crystal, symmetry, system, functional, remark, result
beta-dipotassium ditelluride, P63/mmc, conduction electrons, HSE06 + spin-orbit coupling, -, Seebeck coefficient α for a doping density of 1e+18/cm³ at 900 K -543 μV K⁻¹; Seebeck coefficient α for a doping density of 1e+19/cm³ at 900 K -347 μV K⁻¹; Seebeck coefficient α for a doping density of 1e+20/cm³ at 900 K -165 μV K⁻¹
Ag1 Al1 As2 K2, Cmce, -, HSE06, -, enthalpy of formation -0.53 eV per atom
Mo1 S4 Te2 W2, Cm, "ultrathin sheet, 2-layer", PET-OMat-S+D3(BJ) (machine-learned potential), -, energy of cleavage 0.57 J/m²
Ag1 Au1 Te2 Tl2, P-6m2, -, r2SCAN+rVV10, -, imaginary part of the interband dielectric function at 3 eV 17; imaginary part of the interband dielectric function at 5 eV 8.0
Ca2 Cl1 O4 V1, Pbcm, -, r²SCAN, -, root-mean-square displacement of Ca along one axis at 0 K 0.051 Å; root-mean-square displacement of V along one axis at 0 K 0.038 Å; root-mean-square displacement of O along one axis at 0 K 0.061 Å; root-mean-square displacement of Cl along one axis at 0 K 0.061 Å
Ba1 Sb2 Th1, R-3m, "(11-20)-oriented surface, 9.2 Å thick film", HISS, -, surface electron affinity 3.04 eV
Ca5LaGa6, Cmmm, -, r²SCAN, -, bulk modulus 44 GPa
Co2 Mo1, P63/mmc, "(10-10)-oriented surface, 8.0 Å thick film", HSE06, -, calculated VBM–CBM gap 0.00 eV
Au1 C1 Ru1 Sc2, P4/mmm, -, r²SCAN, -, modulus of rigidity (G) 69.9 GPa; Young's modulus 181 GPa; Poisson's coefficient ν 0.30; crystallographic density Dx 8.32 g/cm^3; bulk modulus −V(∂P/∂V) 138 GPa; universal elastic anisotropy index 1.4
diboron trisulfide (B2S3), P21/c, -, r2SCAN+rVV10, -, slope of Eg versus pressure -246 meV/GPa; calculated volumetric deformation potential of the energy gap 3.48 eV; calculated V(∂Eg^dir/∂V) 1.05 eV; bulk modulus −V(∂P/∂V) 14.2 GPa
As1 Fe1 Ti1, Pnma, -, r²SCAN, -, V/N 14.1 A^3/atom
alpha-NaFeO2-type SrHfN2, -, interstitial Sr, r2SCAN with HSE06 band edges, further charges may be stable, (2+/+) double donor level above the valence band 1.19 eV; (2+/+) double donor level below the conduction band 0.00 eV; (+/0) donor level above the valence band 1.19 eV; (+/0) donor level below the conduction band 0.00 eV